DFT results

At the r2SCAN meta-GGA level, In2SnSe3 (space group P3m1) shows a conventional cell volume of 161.3 Å³ and a number of atoms in the cell of 6. At the HSE06 hybrid DFT level, Cs2NaTlW2O8 (space group P-3m1) shows a conventional cell volume of 288.1 Å³ and a number of atoms in the cell of 14.